Calculated properties

r²SCAN predicts that PtCu5Au4 (space group P4/mmm, no. 123) has an unscreened plasma frequency of 7.22 eV, an RMS Fermi velocity of 9.90 ×10⁵ m/s, a resistivity–mean free path product (ρλ) of 9.72 ×10⁻¹⁶ Ω m², a min. plasma freq. of 7.13 eV, a largest principal value of ωp of 7.26 eV and a ρλ product along the best axis of 8.97 ×10⁻¹⁶ Ω m².
r²SCAN predicts that Ca3Au3In (space group Cmcm, no. 63) has a compression modulus of 57 GPa.
HSE06 gives a Li8SiO6(10-10) slab (space group P6_3cm, no. 185) (Li termination above LiO, from the bulk band edges) a CBM depth below vacuum of -0.80 eV.
r²SCAN gives YCuAg2 (space group Cmcm, no. 63) a small-sphere absorption in water over the 400–700 nm range of 24 μm²/μm³ and a small-sphere absorption in water over the 700–1350 nm range of 5.1 μm²/μm³.
r²SCAN gives a GaIrO4(110) slab (space group I4_1md, no. 109) (2 O termination above GaIr) a local magnetic moment of the topmost Ir atoms of 0.60 μ_B.
r2SCAN+rVV10 gives NaIn2NpCl6 (space group C2/m, no. 12) an energy above hull (E_hull) of 66 meV atom⁻¹, a crystal binding energy relative to isolated atoms of 3.70 eV atom⁻¹, a density of 3.97 g/cm3 and a SOC-corrected formation energy of -1.756 eV atom⁻¹.
r²SCAN predicts that a Zn23PdO24(010) slab (space group C2/m, no. 12) has a surface energy σ of 0.79 J/m².
In the lab, TiS2 (hexagonal, P-3m1) shows a formation enthalpy of -407.1 kJ/mol, or -1.406 eV/atom (298 K). r2SCAN+D3(BJ) gives TiS2 (space group P6_3/mmc, no. 194) an E_form of -1.41 eV atom⁻¹.
r²SCAN predicts that Ca3AlO (space group Pm-3m, no. 221) (+1% uniaxial strain parallel to [110]) has a mean nearest-neighbour distance of 2.612 Å.
r2SCAN+rVV10 gives Ba2Sn2Sb2P (space group C2/m, no. 12) a small-sphere absorption in water over the 400–700 nm range of 10 μm²/μm³ and a small-sphere absorption in water over the 700–1350 nm range of 4.3 μm²/μm³.
PBEsol gives SrCaRu2SiGe (space group P4mm, no. 99) a volume per atom of 21.1 Å³ per atom.
PBEsol predicts that Ca2HfZr3Ir4 (space group C222, no. 21) has a compression modulus of 129 GPa.
r2SCAN+U gives CuMnOsO6 (space group P-31c, no. 163) a net magnetization of 0.51 T and a spin polarization ratio at the Fermi level of 100 %.
r²SCAN gives WIr5 (space group Cmmm) a compression modulus of 368 GPa.
r2SCAN+SOC gives BiScSe3 (space group R3m, no. 160) (remark: The undoped crystal's own electrons and holes change the coefficient by 10 μV/K or more up to 10¹⁸ per cm³ at 600 K and up to 10¹⁹ at 900 K, and the second set's often at heavier doping and lower temperature too. Those values hang on the gap, and on giving electrons and holes the same relaxation time. r2SCAN usually makes a gap too narrow. HSE06 gives these bands a gap of 0.65 eV) a Sa (undoped, 300 K) of -180 uV/K, a Sa (undoped, 900 K) of -38 uV/K, an intrinsic Seebeck coefficient along the c axis at 300 K of 453 uV/K, an intrinsic Seebeck coefficient along the c axis at 600 K of 362 uV/K and an intrinsic Seebeck coefficient along the c axis at 900 K of 331 uV/K.
HSE06 gives Lu2HgO4 (space group C2/m, no. 12) an a-axis lattice thermal conductivity at 300 K (BTE, HSE06) of 3.85 W m⁻¹ K⁻¹, a bb component of the lattice thermal conductivity tensor at 300 K (BTE with HSE06 force constants) of 3.30 W m⁻¹ K⁻¹, a HSE06 lattice thermal conductivity κ_lat in the c direction at 300 K from the phonon Boltzmann equation of 3.47 W m⁻¹ K⁻¹, a cutoff MFP giving half of the total lattice thermal conductivity at 300 K by the BTE with the HSE06 hybrid functional of 25.9 nm, an orientation-averaged phonon thermal conductivity at 300 K excluding phonon-isotope scattering (BTE with the HSE06 hybrid functional) of 3.36 W m⁻¹ K⁻¹ and a fraction of the scattering of heat-carrying phonons arising from four-phonon (4ph) processes in an HSE06 Boltzmann transport calculation at 300 K of 18.0 %.